Crystal & Symmetry & Case & Theory & Remark & Result & measured \\
\hline
Ni4GeSi & P4/mmm & - & MACE-MPA-0 (machine-learned potential) & doubtful: it relaxed to a cell whose proportions differ from the given one's by over 8% & minimum optical phonon frequency ω$_{min}$ at the Γ point (imaginary modes negative) 108.8 1/cm & - \\
Gd2BiO2 & I4/mmm & -0.5% uniaxial strain along [001] & MACE-MPA-0 (machine-learned potential) & - & minimum optical phonon frequency ω$_{min}$ at the Γ point (imaginary modes negative) 50.98 1/cm & - \\
chalcopyrite AgGaS$_{2}$ & I$\bar{4}$2d, #122 & under uniaxial strain of +0.75% in the [001] direction & N12 & - & minimum optical phonon frequency ω$_{min}$ at the Γ point (imaginary modes negative) 42.59 1/cm; orientationally averaged electronic relative permittivity ε$_{r}$,∞ 6.356; mean long-wavelength refractive index 2.521 & unstrained AgGaS2 (chalcopyrite, I-42d): electronic permittivity = 5.7, refractive index = 2.4 (mid-infrared) \\
ordered Ta$_{0.125}$Nb$_{0.875}$ & P4/mmm, #123 & lattice parameters set to TaW$_{7}$ values & MACE-MPA-0 (machine-learned potential) & - & minimum optical phonon frequency ω$_{min}$ at the Γ point (imaginary modes negative) 126.7 1/cm & - \\
Y$_{3}$PdCu$_{2}$ & P4/mmm, #123 & - & PET-MAD-S 1.6 (machine-learned potential) & - & minimum optical phonon frequency ω$_{min}$ at the Γ point (imaginary modes negative) 61.61 1/cm & - \\
KVTe$_{3}$ & C222$_{1}$, #20 & - & HSE06 & - & minimum optical phonon frequency ω$_{min}$ at the Γ point (imaginary modes negative) 15.26 1/cm & - \\
VAuAl & P6$_{3}$/mmc, #194 & - & r2SCAN & not the ground state & minimum optical phonon frequency ω$_{min}$ at the Γ point (imaginary modes negative) 78.89 1/cm & - \\
Al4C2SSe & I-4 & +3.6% shear strain between [100] and [001] & r2SCAN & - & minimum optical phonon frequency ω$_{min}$ at the Γ point (imaginary modes negative) 173.5 1/cm; orientationally averaged electronic relative permittivity ε$_{r}$,∞ 6.335; mean long-wavelength refractive index 2.517 & - \\
Mg$_{4}$Au$_{4}$GaHg$_{3}$ & P$\bar{4}$3m, #215 & - & r2SCAN & - & minimum optical phonon frequency ω$_{min}$ at the Γ point (imaginary modes negative) 41.61 1/cm & - \\
wurtzite MgSe & - & (11$\bar{2}$0) biaxial strain, ε = +1.2% & PBEsol & - & minimum optical phonon frequency ω$_{min}$ at the Γ point (imaginary modes negative) 53.30 1/cm; average κ$_{L}$ at 300 K 17.25 W/m·K; phonon thermal conductivity perpendicular to the c-axis at 300 K 16.41 W/m·K; κ$_{L}$ along the c axis at 300 K 18.94 W/m·K; mean phonon thermal conductivity κ$_{ph}$ at 300 K, excluding phonon-isotope scattering 18.51 W/m·K & - \\
HfSi$_{2}$ & P6$_{2}$22, #180 & - & r2SCAN & - & minimum optical phonon frequency ω$_{min}$ at the Γ point (imaginary modes negative) 103.2 1/cm & - \\
wurtzite GeC & P6$_{3}$mc, #186 & (0001) plane strained biaxially by -2.25%, remaining dimensions unchanged & PBEsol & - & minimum optical phonon frequency ω$_{min}$ at the Γ point (imaginary modes negative) 152.3 1/cm; orientationally averaged electronic relative permittivity ε$_{r}$,∞ 7.729; mean long-wavelength refractive index 2.780; n$_{e}$ − n$_{o}$ 0.110 & - \\